Computed values

Q: What does DFT (r2SCAN) give for ZrTa3Re4 (Im-3m)?
A: The net magnetisation per formula unit is 0.00 μB.

Task: estimate the r2SCAN-L result for NpP (P63/mmc) (remark: doubtful: it relaxed to a cell whose proportions differ from the given one's by over 8%; another spin order may be lower).
Answer: net magnetisation per formula unit 4.0 μB